Simulation summary

* AlGaFe3B3 in Pmma, No. 51: r2SCAN meta-GGA magnetic moment 0.00 μB/formula unit
* BiCuCs2 in Cmcm, No. 63: r2SCAN meta-GGA net magnetic moment 0.00 μB per formula unit
* Ag3AsSe4 in I-42m, No. 121: r2SCAN meta-GGA magnetic moment 0.00 μB/formula unit
* MnCuYBaO5 in P4/nmm, No. 129: r2SCAN meta-GGA total spin moment 3.00 μB/formula unit
* CrPtAl in P63/mmc: LAK (remark: not the ground state) net magnetic moment 3.52 μB per formula unit
* FeCoB2 in Pmc21: DFT (PBEsol) total magnetic moment 1.02 μB/formula unit
* ScCo6As4 in P-6m2: r2SCAN meta-GGA magnetic moment 0.00 μB per formula unit
* NaLaPd4 in F-43m: r2SCAN meta-GGA total magnetic moment 0.00 μB/formula unit
* Mn2LiI6 in C2/m, No. 12: r2SCAN+rVV10 magnetic moment per formula unit 9.0 μB
* ZnSr2P2 in Cmc2_1, No. 36: r2SCAN+rVV10 net magnetic moment per formula unit 0.00 μB
* ReOs6 in P63/m: r2SCAN meta-GGA net magnetic moment 0.00 μB per formula unit
* TbRu2B2 in I4/mmm: DFT-LDA (remark: another spin order may be lower) total spin moment 6.05 μB/formula unit